non-crystalline Ge29Sb20Te51 was studied in r²SCAN with HSE06's shift (remark: a learned potential made the glass), where its index of refraction at 1550 nm equals 4.837.
non-crystalline Ge26Te5Se69 was studied in r²SCAN with HSE06's shift (remark: a learned potential made the glass), where its index of refraction at 1550 nm equals 2.497.
Within r²SCAN with HSE06's shift, non-crystalline Ge30As21Te27S22 (remark: a learned potential made the glass) is found to have an index of refraction at 1550 nm of 3.470.
Within r²SCAN with HSE06's shift, non-crystalline Ga14Ge18Se68 (remark: a learned potential made the glass) is found to have an index of refraction at 1550 nm of 2.483.